Simulation summary

Task: estimate the r²SCAN and r²SCAN+rVV10 result for Al5Sb3Te3 (Pmm2).
Answer: largest component of the Pockels tensor 3.03 pm/V, largest EO figure of merit n³r 74.9 pm/V and maximum electro-optic figure of merit n³r/ε (ε along the field) 7.14 pm/V

Q: What does r²SCAN and r²SCAN+rVV10 give for orthorhombic MgCd2Se2S (Cmc21)?
A: The largest component of the Pockels tensor is 2.44 pm/V, the largest EO figure of merit n³r is 29.8 pm/V and the maximum electro-optic figure of merit n³r/ε (ε along the field) is 3.41 pm/V.

Q: What does DFT (r2SCAN) give for BaPdWO6 (P312)?
A: The largest component of the Pockels tensor is 1.85 pm/V, the largest EO figure of merit n³r is 24.3 pm/V and the maximum electro-optic figure of merit n³r/ε (ε along the field) is 1.46 pm/V.

Task: estimate the DFT (r2SCAN) result for monoclinic Cu3P11 (Cm).
Answer: largest component of the Pockels tensor 1.80 pm/V, largest EO figure of merit n³r 79.0 pm/V and maximum electro-optic figure of merit n³r/ε (ε along the field) 6.20 pm/V

Task: estimate the DFT (r2SCAN) result for tetragonal BeP2 (P41212).
Answer: largest component of the Pockels tensor 0.04 pm/V, largest EO figure of merit n³r 1.04 pm/V and maximum electro-optic figure of merit n³r/ε (ε along the field) 0.12 pm/V

Task: estimate the DFT (r2SCAN) result for monoclinic SiO2 (Cc).
Answer: largest component of the Pockels tensor 0.65 pm/V, largest EO figure of merit n³r 2.03 pm/V and maximum electro-optic figure of merit n³r/ε (ε along the field) 0.54 pm/V

Q: What does r²SCAN and r²SCAN+rVV10 give for tetragonal AgInGeSe4 (I-4)?
A: The largest component of the Pockels tensor is 6.58 pm/V, the largest EO figure of merit n³r is 145 pm/V and the maximum electro-optic figure of merit n³r/ε (ε along the field) is 13.7 pm/V.

Task: estimate the DFT (r2SCAN) result for trigonal SnB2O3F2 (P31m).
Answer: largest component of the Pockels tensor 4.90 pm/V, largest EO figure of merit n³r 27.7 pm/V and maximum electro-optic figure of merit n³r/ε (ε along the field) 3.40 pm/V

Task: estimate the DFT (r2SCAN) result for cubic Mg4P6ON12 (I-43m).
Answer: largest component of the Pockels tensor 1.40 pm/V, largest EO figure of merit n³r 9.71 pm/V, maximum electro-optic figure of merit n³r/ε (ε along the field) 1.30 pm/V and refraction index 1.907

Q: What does DFT (r2SCAN) give for β-BaP2O6?
A: The largest component of the Pockels tensor is 0.13 pm/V, the largest EO figure of merit n³r is 0.57 pm/V and the maximum electro-optic figure of merit n³r/ε (ε along the field) is 0.09 pm/V.

Q: What does DFT (r2SCAN) give for monoclinic Ba2Ga2SiO7 (P21)?
A: The largest component of the Pockels tensor is 0.55 pm/V, the largest EO figure of merit n³r is 2.99 pm/V and the maximum electro-optic figure of merit n³r/ε (ε along the field) is 0.33 pm/V.

Q: What does r²SCAN and r²SCAN+rVV10 give for monoclinic ordered AgGaTe1.5S0.5 (C2)?
A: The largest component of the Pockels tensor is 6.63 pm/V, the largest EO figure of merit n³r is 181 pm/V and the maximum electro-optic figure of merit n³r/ε (ε along the field) is 15.3 pm/V.